With r2SCAN+rVV10, we obtain for orthorhombic strontium tin selenide SrSnSe₂ (Pmc2₁) a valence-band separation Ev1 − Ev2 of 0.28 eV.
With HSE06, we obtain for triclinic C₁₆H₁₈ClN₃O₂ (P-1) a computed energy band gap of 2.93 eV.
With r2SCAN+rVV10 with HSE06 band edges, we obtain for magnesium incorporated on the copper sublattice (MgCu) in tetragonal AgCuCdSiTe₄ (I-4) (in the growth that favours it most) a defect formation enthalpy with the Fermi energy at midgap of 0.75 eV.
Calculations on monoclinic KScH₂As₂O₈ (C2/c) with r2SCAN yield a 1D u_rms(K) at 298 K of 0.173 Å, a 1D u_rms(Sc) at 298 K of 0.085 Å, a 1D u_rms(H) at 298 K of 0.177 Å, a 1D u_rms(As) at 298 K of 0.092 Å and a 1D u_rms(O) at 298 K of 0.129 Å.
With r2SCAN+rVV10, we obtain for P-421c Pd4S(110) on P-3m1 CaMg2Bi2(10-11) (remark: this method failed a lab check: work of separation) an interfacial work of separation of 2.15 J/m2.
Calculations on germanium incorporated on the sulfur sublattice (GeS) in zinc-blende beryllium monosulfide (1 in 27) with PBEsol yield a net μ_spin per cell of 2 Bohr magnetons and a maximum site-projected spin moment of 0.436 Bohr magnetons.
With HSE06, we obtain for hexagonal Ti-Ag-Ga compound TiAgGa (P6₃/mmc) a computed energy band gap of 0.00 eV.
With r2SCAN, we obtain for orthorhombic chromium iron boride CrFeB (Ima2) a C11 of 382 GPa, a C12 of 117 GPa, a C13 of 127 GPa, a C22 of 435 GPa, a C23 of 94.1 GPa and a C33 of 411 GPa.
Calculations on hexagonal Al₃N₂As (P6₃mc) (on the lattice of Ga3N2As) with r2SCAN yield a density of states within about 0.4 eV of the Fermi energy of 0.083 states/eV per atom.
Calculations on hexagonal Ba-Tl compound BaTl₂ (P6₃/mmc) (no spin) with r2SCAN yield an enthalpy of formation of -0.51 eV/atom.
With r2SCAN, we obtain for CeCoGe3 (I4mm) a product of resistivity and electron mean free path along the least favourable axis of 33.2 ×10⁻¹⁶ Ω m².
With r2SCAN, we obtain for tetragonal lanthanum platinum germanide La₈PtGe₅ (I-4) a shear modulus of 25.2 GPa, a Young modulus of 65.1 GPa, a Poisson's ratio ν of 0.29, a volumetric mass density of 6.77 g cm⁻³, a hydrostatic bulk modulus of 52.1 GPa and an A^U of 0.36.
Calculations on tetragonal scandium cobalt carbide ScCoC (P4₂/mmc) with r2SCAN yield a minimum cobalt–carbon bond distance d_min of 1.78 Å and a minimum scandium–carbon bond distance d_min of 2.35 Å.
Calculations on monoclinic Sr-Bi compound SrBi₂ (C2/m) with r2SCAN+rVV10 yield an average volume per atom of 36.9 A^3/atom.
Calculations on C26H10F2N4Se2 (P-1) with r2SCAN+rVV10 yield a C45 of 3.0 GPa, a C46 of -1.5 GPa and a C56 of -1.4 GPa.
With PET-MAD-S 1.6 (machine-learned potential), we obtain for double perovskite NaLa₂TaO₆ (+3% uniaxial strain along [100], other dimensions held) a strain energy Es of 7.138 meV atom⁻¹ and an axial stress under uniaxial loading (tensile positive) of 5.475 GPa.
With r2SCAN+rVV10 with HSE06 band edges, we obtain for the HfGeO₄(001)/BAs(100) interface a band offset VBM(HfGeO₄) − VBM(BAs) of -5.25 eV and a band offset CBM(HfGeO₄) − CBM(BAs) of -0.76 eV.
With r2SCAN, we obtain for a neutral vacancy on the gallium sublattice (VGa) in orthorhombic indium gallium nitride In₂GaN₃ (Cmc2₁) (remark: unsure) a vacancy-induced change in total magnetic moment of 0.00 Bohr magnetons.
Calculations on monoclinic nickel titanium sulfide Ni₂TiS₃ (P2₁/m) with r2SCAN+rVV10 yield a 3d-projected local density of states at the Fermi level per eV per nickel atom of 0.69, a 3d-projected local density of states at the Fermi level per eV per titanium atom of 0.33 and a 3p-projected local density of states at the Fermi level per eV per sulfur atom of 0.30.
Calculations on interstitial scandium (Scᵢ) in rhombohedral scandium(III) iodide (R-3) with r2SCAN+rVV10 with HSE06 band edges (remark: further charges may be stable) yield a (+3/+2) level relative to the valence band maximum of 1.40 eV, a (+3/+2) level's depth below the conduction band minimum of 1.64 eV, a (+2/+1) level relative to the valence band maximum of 1.97 eV, a (+2/+1) level's depth below the conduction band minimum of 1.07 eV, a (+1/0) level relative to the valence band maximum of 2.31 eV and a (+1/0) level's depth below the conduction band minimum of 0.73 eV.
Calculations on HgGa2Te2Se2 (P1) with r2SCAN yield a computed energy band gap of 1.13 eV.
Calculations on orthorhombic potassium indium oxide K₅InO₄ (Pmmn) with r2SCAN + SOC yield a r2SCAN gap with SOC of 2.30 eV.
With r2SCAN, we obtain for tetragonal Ti-Nb-Pd compound Ti₂NbPd₉ (P4/mmm) a computed energy band gap of 0.00 eV.
Calculations on tetragonal W-Mo-Cr compound WMoCr₂ (P4/mmm) with r2SCAN yield a DOS at the Fermi level of 0.46 per eV per atom.